Computed values

| crystal | space group | system | functional | lowest optical phonon frequency at Γ (imaginary shown as negative) [1/cm] |
|---|---|---|---|---|
| Sc-Cu-In compound Sc2CuIn | P4/mmm, tetragonal | at 1 GPa | DFT (LDA) | 112.9 |